crystal, symmetry, functional, E_form [eV/atom]
Sb4AsTe7, No. 164, vdW-DF3-opt2, -0.06
YSc4O, Cmcm, r²SCAN, -0.94
NiHf23N12, No. 25, r²SCAN, -1.26
Sc3Pt2Al, Immm, LDA, -1.03